Calculated properties

MACE-MPA-0 (machine-learned potential) predicts that Nb2WTa5 in Imm2 has a shear modulus (Hill average) of 42.33 GPa, a Young's modulus (Hill average) of 119.1 GPa, a Poisson's ratio (Hill average) of 0.406, a longitudinal speed of sound in a polycrystal of 4.272 km/s, a transverse speed of sound in a polycrystal of 1.696 km/s and an elastic Debye temperature of 218.4 K.